Computed values

compound; symmetry; functional; result
BaYAgTe₂Se; Cmcm, orthorhombic; r2SCAN+rVV10; "shear modulus μ 26.5 GPa; Young's modulus 66.7 GPa; negative ratio of transverse to axial strain 0.26; volumetric mass density 6.16 g/cc; bulk modulus of elasticity 45.2 GPa; universal elastic anisotropy (AU) 0.18"
Th₃As₄; I-43d, cubic; DFT-r2SCAN; "shear modulus μ 55 GPa; Young's modulus 140 GPa"
SrLa₃Pd₈; R3m, rhombohedral; DFT-r2SCAN; "shear modulus μ 31.1 GPa; Young's modulus 85.2 GPa; negative ratio of transverse to axial strain 0.37; volumetric mass density 9.37 g/cc; bulk modulus of elasticity 108 GPa; universal elastic anisotropy (AU) 0.63"
Sr5In9; R-3m; DFT-r2SCAN; "shear modulus μ 21.4 GPa; Young's modulus 53.9 GPa; negative ratio of transverse to axial strain 0.26; volumetric mass density 5.77 g/cc; bulk modulus of elasticity 37.8 GPa; universal elastic anisotropy (AU) 0.48"
LaZnGeO; P4/nmm, tetragonal; DFT-r2SCAN; "shear modulus μ 35.4 GPa; Young's modulus 90.4 GPa; negative ratio of transverse to axial strain 0.28; volumetric mass density 6.35 g/cc; bulk modulus of elasticity 62.7 GPa; universal elastic anisotropy (AU) 1.2"
NbW4; C2/m; DFT-r2SCAN; "shear modulus μ 134 GPa; Young's modulus 348 GPa; negative ratio of transverse to axial strain 0.30; volumetric mass density 16.9 g/cc; bulk modulus of elasticity 289 GPa; universal elastic anisotropy (AU) 0.09"
Sc₂PtSi₂; C2/m, monoclinic; DFT-r2SCAN; "shear modulus μ 62.4 GPa; Young's modulus 161 GPa; negative ratio of transverse to axial strain 0.29; volumetric mass density 6.54 g/cc; bulk modulus of elasticity 128 GPa; universal elastic anisotropy (AU) 0.30"
Ag₂Ta₄O₁₁; R-3c, rhombohedral; DFT-r2SCAN; "shear modulus μ 46.2 GPa; Young's modulus 128 GPa; negative ratio of transverse to axial strain 0.39; volumetric mass density 9.00 g/cc; bulk modulus of elasticity 187 GPa; universal elastic anisotropy (AU) 5.2"
hexagonal cesium magnesium chloride; P6₃/mmc, hexagonal; r2SCAN+U; "shear modulus μ 8 GPa; Young's modulus 21 GPa"
RbTe₂O₆; Fd-3m, cubic; DFT-r2SCAN; "shear modulus μ 66 GPa; Young's modulus 168 GPa"
Mg2Al3B10; P6/mmm; DFT-r2SCAN; "shear modulus μ 126 GPa; Young's modulus 307 GPa; negative ratio of transverse to axial strain 0.22; volumetric mass density 2.99 g/cc; bulk modulus of elasticity 179 GPa; universal elastic anisotropy (AU) 5.6"
ZnNiVO₄; C222₁, orthorhombic; r2SCAN+U; "shear modulus μ 66.6 GPa; Young's modulus 178 GPa; negative ratio of transverse to axial strain 0.34; volumetric mass density 5.47 g/cc; bulk modulus of elasticity 185 GPa; universal elastic anisotropy (AU) 0.48"
ordered GaSb₀.₇₅As₀.₂₅; I-42m, tetragonal; r2SCAN+rVV10; "shear modulus μ 37.4 GPa; Young's modulus 93.0 GPa; negative ratio of transverse to axial strain 0.24; volumetric mass density 5.56 g/cc; bulk modulus of elasticity 59.8 GPa; universal elastic anisotropy (AU) 0.43"
SrGeTeO₆; P312, trigonal; DFT-PBEsol; "shear modulus μ 53 GPa; Young's modulus 136 GPa"
Li₆InN₃; P-1, triclinic; DFT-r2SCAN; "shear modulus μ 48 GPa; Young's modulus 121 GPa"
Ir₂OsO₆; Pnnm, orthorhombic; DFT-r2SCAN; "shear modulus μ 111 GPa; Young's modulus 295 GPa"
Cd₆RhO₈; Fm-3m, cubic; DFT-r2SCAN; "shear modulus μ 48 GPa; Young's modulus 129 GPa"
Ni₃GeS; Pmc2₁, orthorhombic; DFT-PBEsol; "shear modulus μ 40 GPa; Young's modulus 110 GPa"
RuTa2O6; P42/mnm; DFT-r2SCAN; "shear modulus μ 92 GPa; Young's modulus 244 GPa"
Zr₅C₄O; R-3m, rhombohedral; DFT-r2SCAN; "shear modulus μ 154 GPa; Young's modulus 374 GPa; negative ratio of transverse to axial strain 0.22; volumetric mass density 6.67 g/cc; bulk modulus of elasticity 218 GPa; universal elastic anisotropy (AU) 0.03"
HfRh₂Al₅; I4/mmm, tetragonal; DFT-r2SCAN; "shear modulus μ 87.2 GPa; Young's modulus 216 GPa; negative ratio of transverse to axial strain 0.24; volumetric mass density 7.04 g/cc; bulk modulus of elasticity 137 GPa; universal elastic anisotropy (AU) 0.28"
Sc₃InO; Pmmm, orthorhombic; DFT-r2SCAN; "shear modulus μ 48.9 GPa; Young's modulus 125 GPa; negative ratio of transverse to axial strain 0.28; volumetric mass density 4.90 g/cc; bulk modulus of elasticity 94.4 GPa; universal elastic anisotropy (AU) 2.8"
C₉H₁₁ClN₂O; P-1, triclinic; r2SCAN+rVV10; "shear modulus μ 4.1 GPa; Young's modulus 11.2 GPa; negative ratio of transverse to axial strain 0.36; volumetric mass density 1.42 g/cc; bulk modulus of elasticity 12.9 GPa; universal elastic anisotropy (AU) 3.7"
Sc₅Al₂Sb; I4/mcm, tetragonal; DFT-r2SCAN; "shear modulus μ 47.0 GPa; Young's modulus 116 GPa; negative ratio of transverse to axial strain 0.23; volumetric mass density 3.81 g/cc; bulk modulus of elasticity 72.2 GPa; universal elastic anisotropy (AU) 0.98"